Computed values

We ran r²SCAN on Ba3CoNb2O9 (P-3m1) and found that its unit cell volume (Z = 1) is 203.8 Å³. When MnP-type NiSi is calculated with GFN1-xTB (tight binding) (remark: doubtful: it relaxed to a cell whose proportions differ from the given one's by over 8%), the cell volume V (Z = 4) is 111.4 Å³. We ran HSE on Mo3RuCN3 (Pm) and found that its unit cell volume is 80.24 Å³ and its number of atoms in the cell is 8. When MoCoNiSi3 (R3m) is calculated with PET-OMat-S (machine-learned potential), the volume of the conventional unit cell (hexagonal axes, Z = 3) is 246.6 Å³ and the volume per atom is 13.70 Å³. We ran GGA-PBE on Bi2CuO4 (I4/mmm) and found that its unit-cell volume (14 atoms) is 198.0 Å³. When TaNbW2Se8 (Cmmm) is calculated with LDA, the unit cell volume is 518.4 Å³ and the number of atoms in the cell is 24. When NaRuO2 (Pnnm) is calculated with GGA-PBEsol, the conventional cell volume is 78.37 Å³, the number of atoms in the cell is 8 and the volume per atom is 9.796 Å³. We ran SevenNet-0 (machine-learned potential) on CdZnSeTe (P3m1) and found that its volume of the unit cell is 118.9 Å³, its number of formula units Z is 1 and its volume per atom is 29.73 Å³. We ran vdW-DF3-opt2 on ferruccite (NaBF4) (Cmcm) and found that its unit cell volume is 282.7 Å³, its number of atoms in the cell is 24 and its volume per atom is 11.78 Å³. When Ti4Pd (I4/mmm) is calculated with r²SCAN, the unit cell volume (10 atoms) is 164.6 Å³. When BaMn3Co8Ge3As2 (P4/nmm) is calculated with r²SCAN, the unit cell volume (34 atoms) is 490.3 Å³ and the volume per atom is 14.42 Å³. We ran GGA-PBE on Ti5Nb7Sn4 (P2) and found that its unit cell volume (Z = 1) is 295.8 Å³ and its volume per atom is 18.49 Å³. We ran SevenNet-0 (machine-learned potential) on KNCO (R3m) and found that its unit cell volume (hexagonal axes) is 248.1 Å³ and its number of formula units Z is 3. We ran SCAN+rVV10 on Sr3AsBi (Pmmn) and found that its volume of the unit cell is 358.6 Å³ and its number of formula units Z is 2. When BeZnBr4 (I222) is calculated with SevenNet-l3i5+D3(BJ) (machine-learned potential), the cell volume is 333.5 Å³ and the number of atoms in the cell is 12. When CaLaPd (P21/c) is calculated with r²SCAN, the unit-cell volume is 374.4 Å³ and the number of atoms in the cell is 12.